## tantalum disulfide (TaS$_{2}$) in Pa$\bar{3}$, cubic
PBE+D3(BJ) results
unit-cell volume: 218.3 Å³
number of formula units Z: 4
volume per atom: 18.19 Å³

## lanthanum zinc aluminum sulfide (La3ZnAlS7) in P6_3, No. 173
HSE06 hybrid DFT results
unit-cell volume: 556.3 Å³
number of formula units Z: 2

## V$_{14}$Mo$_{14}$O$_{76}$Te in R3, rhombohedral
r²SCAN+rVV10 results
unit-cell volume (hexagonal axes, 315 atoms): 4404 Å³

## CsMgAs in P4/nmm
DFT (PBEsol) results
unit-cell volume: 180.1 Å³
number of formula units Z: 2
volume per atom: 30.01 Å³

## LaRhGe in P4/nmm, tetragonal
r²SCAN+rVV10 results
unit-cell volume: 129.8 Å³
number of atoms in the cell: 6

## Ge$_{2}$Sn in P$\bar{3}$m1, trigonal
PET-OMAD-S (machine-learned potential) results
unit-cell volume (6 atoms): 160.2 Å³

## Hf4RhZn in P4/mmm
r²SCAN+rVV10 results
unit-cell volume (Z = 1): 113.0 Å³

## rutile hafnium oxide
DFT (PBEsol) results
unit-cell volume (6 atoms): 74.02 Å³

## Ru4GeSi3 in R3
DFT (PBE) results
unit-cell volume (hexagonal axes, 24 atoms): 326.9 Å³

## AgP$_{3}$Se$_{6}$ in C2, monoclinic
r²SCAN+rVV10 results
unit-cell volume: 478.0 Å³
number of atoms in the cell: 20

## Ba$_{3}$YMo$_{2}$O$_{9}$ in C2/m, monoclinic
r²SCAN+U results
unit-cell volume: 895.2 Å³
number of formula units Z: 4
volume per atom: 14.92 Å³

## half-Heusler titanium cobalt antimonide in F$\bar{4}$3m, cubic
DFT (PBEsol) results
unit-cell volume: 196.9 Å³
number of atoms in the cell: 12
volume per atom: 16.41 Å³

## In$_{2}$Ga$_{3}$BP$_{6}$ in Pmm2, orthorhombic
r2SCAN meta-GGA results
unit-cell volume (12 atoms): 244.5 Å³

## nickel oxide (NiO) in R$\bar{3}$m, rhombohedral
DFT (PBEsol) results
unit-cell volume (hexagonal axes): 52.56 Å³
number of atoms in the cell: 6

## Cu2MgSiS4 in Pmn21
revPBE results
unit-cell volume: 312.8 Å³
number of atoms in the cell: 16

## Cd$_{5}$SnS$_{5}$Te in P3m1, trigonal
r2SCAN meta-GGA results
unit-cell volume: 270.0 Å³
number of formula units Z: 1
volume per atom: 22.50 Å³

## RbBaSb in P6$_{3}$/mmc, hexagonal
HSEsol results
unit-cell volume (Z = 2): 233.5 Å³

## Cr$_{3}$CP in Cmcm, orthorhombic
r2SCAN meta-GGA results
unit-cell volume (Z = 4): 225.6 Å³
volume per atom: 11.28 Å³

## B6P in R-3m
PET-MAD-S 1.6+D3(BJ) (machine-learned potential) results
unit-cell volume (hexagonal axes, Z = 6): 362.0 Å³

## NbVMo4 in Cmmm
r2SCAN meta-GGA results
unit-cell volume (Z = 2): 186.8 Å³

## calcium orthogermanate (Ca$_{2}$GeO$_{4}$) in Pbam, orthorhombic
r2SCAN meta-GGA results
unit-cell volume: 166.4 Å³
number of formula units Z: 2

## germanium disulfide (GeS$_{2}$) in Pnnm, orthorhombic
r2SCAN meta-GGA results
unit-cell volume: 133.4 Å³
number of atoms in the cell: 6
volume per atom: 22.23 Å³

## CdZnSSe in R3m
Stillinger-Weber (force field) results
unit-cell volume (hexagonal axes): 285.9 Å³
number of formula units Z: 3

## GeO in Pmn21
rVV10 results
unit-cell volume: 66.57 Å³
number of atoms in the cell: 4

## Sr$_{5}$As$_{2}$O$_{8}$ in Pmn2$_{1}$, orthorhombic
HSE06 hybrid DFT results
unit-cell volume: 542.7 Å³
number of formula units Z: 2

## LaNiSi in I41md
r2SCAN meta-GGA results
unit-cell volume (Z = 4): 245.1 Å³
volume per atom: 20.43 Å³

## YLuN$_{2}$ in P$\bar{3}$m1, trigonal
DFT (PBEsol) results
unit-cell volume: 163.6 Å³
number of atoms in the cell: 12
volume per atom: 13.63 Å³

## InGa$_{2}$BSb$_{4}$ in P3m1, trigonal
MACE-MPA-0 (machine-learned potential) results
unit-cell volume: 226.6 Å³
number of formula units Z: 1

## Sc$_{3}$Hg$_{2}$N$_{2}$ in R$\bar{3}$m, rhombohedral
r²SCAN+rVV10 results
unit-cell volume (hexagonal axes, 21 atoms): 328.9 Å³

## MoRuAl$_{4}$ in Cmmm, orthorhombic
r2SCAN meta-GGA results
unit-cell volume: 173.4 Å³
number of formula units Z: 2

## SrPbTi$_{2}$O$_{6}$ in P4mm, tetragonal
DFT (PBEsol) results
unit-cell volume (Z = 1): 120.9 Å³

## Pd$_{3}$Te$_{2}$ in Cmcm, orthorhombic
PET-OMat-S (machine-learned potential) results
unit-cell volume: 404.4 Å³
number of atoms in the cell: 20